Computed values

[DFT-r2SCAN] amorphous SiO2/largely crystalline HfO2 with an oxide layer of 75% Lu and 25% Dy (remark: a learned potential made the glass): change in threshold voltage = -0.384 V, extra thickness = 2.453 Å, energy per cation relative to the crystalline oxide = 0.097 eV